DFT results

## α-disodium disulfide (P-62m)
PET-OMAD-S (machine-learned potential) results
unit-cell volume: 265.8 Å³
number of atoms in the cell: 12

## GaReO$_{5}$ (I-4)
DFT (r2SCAN) results
unit-cell volume (Z = 8): 751.5 Å³
volume per atom: 13.42 Å³

## GaAsO3 (R3m)
MACE-MPA-0 (machine-learned potential) results
unit-cell volume (hexagonal axes): 200.2 Å³
number of formula units Z: 3
volume per atom: 13.35 Å³

## B$_{5}$As$_{3}$S$_{3}$ (Pna2$_{1}$)
r2SCAN+rVV10 results
unit-cell volume: 613.4 Å³
number of formula units Z: 4

## TlV$_{2}$O$_{6}$ (C2/m)
DFT (r2SCAN) results
unit-cell volume (Z = 2): 260.8 Å³

## ordered Sn$_{0.125}$Ge$_{0.875}$ (R3)
DFT (r2SCAN) results
unit-cell volume (hexagonal axes): 536.9 Å³
number of atoms in the cell: 24

## LaPt$_{2}$Al (R-3m)
DFT (r2SCAN) results
unit-cell volume (hexagonal axes): 251.0 Å³
number of formula units Z: 3
volume per atom: 20.92 Å³

## K$_{2}$CdOsO$_{6}$ (Fm-3m)
DFT (r2SCAN) results
unit-cell volume (Z = 4): 555.6 Å³